First-principles data

Formula  Symmetry  Case  Functional  Remark  Result
zinc beryllium selenide ZnBe$_{3}$Se$_{4}$  P$\bar{4}$3m  (110) slab  DFT-r2SCAN  -  surface energy σ 0.50 J m⁻²
Y5Nb2O12  C2/m  -  DFT-r2SCAN  -  b-axis electron effective mass 0.94 m_e; electron effective mass along the c axis 6.6 m_e
Fe-Mn-Ga compound Fe$_{2}$MnGa  I4/mmm  -  DFT-r2SCAN  -  electric field gradient (EFG) V$_{zz}$ at iron nuclei 3.41 ×10²¹ V/m²; Fe quadrupolar asymmetry parameter η$_{Q}$ 0.00; electric field gradient (EFG) V$_{zz}$ at manganese nuclei -5.71 ×10²¹ V/m²; Mn quadrupolar asymmetry parameter η$_{Q}$ 0.00; magnitude of e²qQ/h at the Mn site 45.6 MHz; highest Mn NQR frequency 13.7 MHz
CoCr$_{2}$O$_{4}$(111) contacted by In(101)  -  -  r2SCAN+rVV10 with HSE06 band edges  this method failed a lab check: a barrier's change between two metals on one substrate  n-type barrier height 1.69 eV; p-type barrier height 2.17 eV
Ba-Ir-Ga compound BaIrGa  P6$_{3}$/mmc  -  DFT-r2SCAN  -  electric field gradient (EFG) V$_{zz}$ at barium nuclei -16.1 ×10²¹ V/m²; Ba quadrupolar asymmetry parameter η$_{Q}$ 0.00; magnitude of e²qQ/h at the Ba site 92.0 MHz; highest Ba NQR frequency 46.0 MHz; electric field gradient (EFG) V$_{zz}$ at gallium nuclei 12.6 ×10²¹ V/m²; Ga quadrupolar asymmetry parameter η$_{Q}$ 0.00
CuZn2GaTe4  Pc  interstitial H  r2SCAN, against HSE06's band edges  -  donor ionisation energy (E$_{C}$ − E$_{D}$) 0.90 eV; acceptor ionization energy 0.67 eV; deepest defect energy level (above the VBM or below the CBM, whichever is closer) 0.67 eV; H⁺ interstitial formation energy at the valence band edge 1.29 eV
Ca5MgSe6  C2/m  holes  HSE06 with spin–orbit coupling  -  thermopower S with 1e+18 carriers/cm³ at 900 K 635 μV K⁻¹; thermopower S with 1e+19 carriers/cm³ at 900 K 437 μV K⁻¹; thermopower S with 1e+20 carriers/cm³ at 900 K 246 μV K⁻¹; thermopower S with 1e+21 carriers/cm³ at 900 K 98 μV K⁻¹
Sc-Pd-Cu-Al compound Sc$_{4}$PdCu$_{2}$Al  R$\bar{3}$m  -  DFT-r2SCAN  -  first-neighbor distance r(Sc–Cu) 2.75 Å; first-neighbor distance r(Sc–Pd) 2.77 Å; first-neighbor distance r(Sc–Al) 2.88 Å